Computed values

compound  space group  functional  result
In4Sb3Bi  No. 215  PBEsol  conventional cell volume 283.8 Å³; number of formula units Z 1; volume per atom 35.48 Å³
zinc blende cobalt mononitride  -  r2SCAN  conventional cell volume 76.08 Å³; number of atoms in the cell 8
Fe4CoNi3Pt4 intermetallic  No. 44  r2SCAN  conventional cell volume (Z = 2) 308.1 Å³
Ga3ZnON3  No. 1  r²SCAN+rVV10  conventional cell volume (32 atoms) 365.4 Å³
FeTa3N6  P-1  r2SCAN  conventional cell volume (Z = 4) 495.2 Å³
BeHg4S4Se  No. 160  mBEEF  conventional cell volume (hexagonal axes) 728.6 Å³; number of formula units Z 3
VTaGeSi3  P4mm  MACE-MPA-0 (machine-learned potential)  conventional cell volume 84.85 Å³; number of formula units Z 1
hexagonal graphite (carbon)  -  vdW-DF  conventional cell volume (4 atoms) 37.19 Å³
RbCd2Tl2 intermetallic  No. 139  r2SCAN  conventional cell volume 323.3 Å³; number of atoms in the cell 10
CsH2PO4  P21/m  r2SCAN  conventional cell volume (Z = 2) 232.2 Å³
C16H14N2S3  No. 2  r²SCAN+rVV10  conventional cell volume 735.0 Å³; number of formula units Z 2
K2PtP2  Cmcm  r2SCAN  conventional cell volume 529.7 Å³; number of atoms in the cell 20